Simulation summary

CdY4Se7 [Cm]; PET-OMat-S (machine-learned potential); cell volume (Z = 2) 622.7 Å³
Sn2Si [Imm2]; GFN1-xTB (tight binding); volume of the conventional unit cell 353.5 Å³; number of atoms in the cell 12
NdSbO4 [P21/c]; r2SCAN meta-GGA; unit cell volume 319.9 Å³; number of atoms in the cell 24
RhCdSn [Amm2]; r2SCAN meta-GGA; volume of the conventional unit cell 250.7 Å³; number of formula units Z 4
NiZrGeAs [P4/nmm]; MACE-MPA-0 (machine-learned potential); volume of the conventional unit cell 130.3 Å³; number of atoms in the cell 8
TlCl [Fm-3m]; MACE-MPA-0 (machine-learned potential); volume of the unit cell (Z = 4) 279.9 Å³; volume per atom 34.98 Å³
VFe2Pd8 [C2/m]; r2SCAN meta-GGA; conventional cell volume (Z = 2) 318.1 Å³
Bi3SeS3 [P21/m]; DFT (PBEsol); unit cell volume (14 atoms) 392.4 Å³; volume per atom 28.03 Å³